WAs₂ (space group C2/m) | DFT (r2SCAN) | unit cell volume (12 atoms): 204.1 Å³
CeW2Si2C (space group P4/mmm) | DFT (r2SCAN) | volume of the conventional unit cell (Z = 1): 95.46 Å³